DFT results

[r2SCAN+rVV10] C₁₄H₁₂CuN₂O₁₀ (P-1, no. 2): mean N Bader volume = 12.4 Å^3, mean H Bader volume = 3.7 Å^3, mean Cu Bader volume = 9.8 Å^3, mean C Bader volume = 8.4 Å^3, mean O Bader volume = 16.9 Å^3